| compound | space group | method | result |
|---|---|---|---|
| CdMgS4Zn2 | I-42m | r2SCAN+SOC | spin-orbit splitting energy Δ0 of the valence band 0.059 eV; valence-band spin splitting 0.00 meV; conduction-band spin splitting 0.00 meV |
| Cu5Pd4Sb | P-1 | r2SCAN | mean Pd Bader volume 15.9 Å³; mean Cu Bader volume 11.7 Å³; mean Sb Bader volume 16.7 Å³ |
| B3V | C2/m | r2SCAN | unscreened Drude plasma energy 3.10 eV; minimum Drude plasma frequency over polarization directions 2.27 eV; solar absorptance αs (opaque) 46 %; luminous transmittance of a 10 nm thick film 20 %; spectral extent of optical hyperbolicity 0.00 eV; mean interband ε″ (800–2500 nm) 28 |
| AgGe2H6Na | Pm | PET-OMat-S (machine-learned potential) | lowest zone-center optical phonon frequency (negative if imaginary) 20.49 1/cm |
| Cm2Sn2O7 | Fd-3m | r2SCAN | effective mass of electrons 0.31 m_e |
| Mn2Pd4GaSn | R-3m | r2SCAN | elastic stiffness constant C11 225 GPa; elastic stiffness constant C12 114 GPa; elastic stiffness constant C13 96.4 GPa; elastic stiffness constant C33 235 GPa; elastic stiffness constant C44 35.2 GPa; elastic stiffness constant C14 -27.4 GPa |
| LaPtAgAl2 | P4/nmm | r2SCAN | bulk elastic modulus 101 GPa |
| CsScBr4 | C2/c | r2SCAN+rVV10 | E(VB) − E(VB−1) 0.00 eV |
| Cu3F2S2 | P21/c | r2SCAN | shear modulus 17.5 GPa; Young modulus 47.5 GPa; ν 0.36; crystallographic density Dx 4.48 g/cm^3; inverse volume compressibility 41.1 GPa; AU 5.8 |
| N4TiWZr2 | Pmm2 | SevenNet-l3i5 (machine-learned potential) | shear modulus (VRH average) 104.3 GPa; Hill-averaged Young's modulus 278.1 GPa; Poisson's ratio νH in the Hill approximation 0.333; isotropic aggregate VP 6.898 km s⁻¹; polycrystalline transverse sound velocity 3.454 km s⁻¹; θD from the mean sound velocity 516.1 K |
| ordered Cs2.5Li0.5As | P63/mmc | r2SCAN+rVV10 shifted to the HSE06 gap | static refractive index n(0) 2.51; optical permittivity ε_opt 6.31; refractive index at 589 nm 2.60; birefringence in the long-wavelength limit 0.009; optical birefringence at 589 nm 0.626; direct optical absorption onset E_onset at 1 μm⁻¹ 1.38 eV |
| Ge3SrTe4 | Pm | HSE06 | crystallographic density Dx 5.631 g/cm^3; mean NN distance 2.811 Å; unit-cell edge length a 4.435 Å; lattice constant b 4.292 Å; length of lattice vector c 12.76 Å; angle between the a and c axes of the conventional cell 97.72 deg |